Computed values

| Formula | Space group | Method | Result |
|---|---|---|---|
| BiAs | R3m | r2SCAN+rVV10 | shear modulus 26.1 GPa; Young's modulus 65.8 GPa; Poisson ratio 0.26; density 8.46 g/cm³; hydrostatic bulk modulus 41.1 GPa; universal anisotropy index 2.6 |
| trigonal NiGeIrO<sub>6</sub> | P-31c | r2SCAN+U | shear modulus 84.8 GPa; Young's modulus 216 GPa; Poisson ratio 0.28; density 7.52 g/cm³; hydrostatic bulk modulus 150 GPa; universal anisotropy index 0.47 |
| hexagonal In<sub>3</sub>Ir<sub>2</sub>Hf<sub>3</sub> | P-62m | r2SCAN meta-GGA | shear modulus 64.7 GPa; Young's modulus 169 GPa; Poisson ratio 0.30; density 13.3 g/cm³; hydrostatic bulk modulus 143 GPa; universal anisotropy index 0.39 |
| orthorhombic In<sub>9</sub>Pt<sub>4</sub>Ca<sub>11</sub> | Cmmm | r2SCAN meta-GGA | shear modulus 20 GPa; Young's modulus 53 GPa |
| triclinic C<sub>11</sub>H<sub>8</sub>FeN<sub>4</sub>O<sub>7</sub> | P-1 | r2SCAN+rVV10 | shear modulus 7.3 GPa; Young's modulus 19.8 GPa; Poisson ratio 0.35; density 1.74 g/cm³; hydrostatic bulk modulus 16.3 GPa; universal anisotropy index 6.8 |
| tetragonal AlAgCu | I4mm | r2SCAN meta-GGA | shear modulus 38.0 GPa; Young's modulus 104 GPa; Poisson ratio 0.36; density 7.67 g/cm³; hydrostatic bulk modulus 127 GPa; universal anisotropy index 11 |
| tetragonal Pd<sub>2</sub>SrGeP | I4mm | r2SCAN meta-GGA | shear modulus 44.9 GPa; Young's modulus 117 GPa; Poisson ratio 0.30; density 7.17 g/cm³; hydrostatic bulk modulus 98.8 GPa; universal anisotropy index 0.46 |
| orthorhombic AgBaSi<sub>2</sub> | Cmcm | r2SCAN meta-GGA | shear modulus 38.8 GPa; Young's modulus 95.8 GPa; Poisson ratio 0.24; density 5.36 g/cm³; hydrostatic bulk modulus 59.5 GPa; universal anisotropy index 0.18 |
| monoclinic CaSr<sub>5</sub>O<sub>6</sub> | C2/m | r2SCAN meta-GGA | shear modulus 62.1 GPa; Young's modulus 153 GPa; Poisson ratio 0.23; density 4.78 g/cm³; hydrostatic bulk modulus 96.3 GPa; universal anisotropy index 0.03 |
| Tl3I2Br | Immm | r2SCAN+rVV10 | shear modulus 6.4 GPa; Young's modulus 17.4 GPa; Poisson ratio 0.35; density 6.56 g/cm³; hydrostatic bulk modulus 19.4 GPa; universal anisotropy index 13 |
| A15 Zr3Au | Pm-3n | r2SCAN meta-GGA | shear modulus 55.6 GPa; Young's modulus 145 GPa; Poisson ratio 0.31; density 9.35 g/cm³; hydrostatic bulk modulus 124 GPa; universal anisotropy index 0.49 |
| hexagonal Co<sub>3</sub>Ta<sub>2</sub>Ge | P6<sub>3</sub>/mmc | r2SCAN meta-GGA | shear modulus 109 GPa; Young's modulus 281 GPa |
| orthorhombic lanthanum oxide | Pbcn | r2SCAN meta-GGA | shear modulus 45 GPa; Young's modulus 121 GPa |
| ZrPdZnAl | F-43m | r2SCAN meta-GGA | shear modulus 35.5 GPa; Young's modulus 98.1 GPa; Poisson ratio 0.38; density 7.34 g/cm³; hydrostatic bulk modulus 139 GPa; universal anisotropy index 2.0 |
| HgZn2Te3 | Cc | r2SCAN meta-GGA | shear modulus 21 GPa; Young's modulus 54 GPa |
| tetragonal Rh<sub>2</sub>Zr<sub>2</sub>GeTe | P-4m2 | DFT (PBEsol) | shear modulus 64 GPa; Young's modulus 170 GPa |
| FeNiPd4 | C2/m | r2SCAN meta-GGA | shear modulus 67.0 GPa; Young's modulus 179 GPa; Poisson ratio 0.33; density 10.7 g/cm³; hydrostatic bulk modulus 178 GPa; universal anisotropy index 0.87 |
| tetragonal Al<sub>2</sub>Cu<sub>2</sub>Ni<sub>2</sub>TiZr | P-4m2 | r2SCAN meta-GGA | shear modulus 64.2 GPa; Young's modulus 170 GPa; Poisson ratio 0.32; density 6.63 g/cm³; hydrostatic bulk modulus 158 GPa; universal anisotropy index 0.71 |
| tetragonal ZnCuYCa | P4mm | r2SCAN meta-GGA | shear modulus 28.4 GPa; Young's modulus 71.7 GPa; Poisson ratio 0.26; density 4.76 g/cm³; hydrostatic bulk modulus 49.9 GPa; universal anisotropy index 0.02 |
| hexagonal V<sub>3</sub>Ga<sub>2</sub>O<sub>8</sub> | P6<sub>3</sub>mc | r2SCAN meta-GGA | shear modulus 89 GPa; Young's modulus 231 GPa |
| PrCuAl3 | I4mm | r2SCAN meta-GGA | shear modulus 59.0 GPa; Young's modulus 145 GPa; Poisson ratio 0.23; density 4.96 g/cm³; hydrostatic bulk modulus 89.4 GPa; universal anisotropy index 0.35 |
| orthorhombic Fe<sub>2</sub>MnV<sub>4</sub> | Cmmm | r2SCAN meta-GGA | shear modulus 87 GPa; Young's modulus 197 GPa |
| columbite-type magnesium metavanadate | Pbcn | r2SCAN meta-GGA | shear modulus 66.8 GPa; Young's modulus 175 GPa; Poisson ratio 0.31; density 4.07 g/cm³; hydrostatic bulk modulus 148 GPa; universal anisotropy index 0.59 |
| trigonal ReVFeSr<sub>3</sub>O<sub>9</sub> | P3m1 | r2SCAN meta-GGA | shear modulus 97 GPa; Young's modulus 245 GPa |